Simulation summary

Task: estimate the RPBE against the same mixture result for Nb2AlC MAX phase (P63/mmc) (compare: mixture).
Answer: RPBE reaction energy for formation from the competing phases -21 meV atom⁻¹

Q: What does RPBE against the same mixture give for Lu7Cr5O18 (P21/c) (compare: mixture)?
A: The RPBE reaction energy for formation from the competing phases is 39 meV atom⁻¹.

Q: What does RPBE against the same mixture give for LaCo₂Ga₈ (Pbam, no. 55) (compare: mixture)?
A: The RPBE reaction energy for formation from the competing phases is -8 meV atom⁻¹.

Q: What does RPBE against the same mixture give for LiOCN (R3m, no. 160) (compare: mixture)?
A: The RPBE reaction energy for formation from the competing phases is 117 meV atom⁻¹.

Q: What does RPBE against the same mixture give for PdSn₄ (Ccce, no. 68) (compare: mixture)?
A: The RPBE reaction energy for formation from the competing phases is 15 meV atom⁻¹.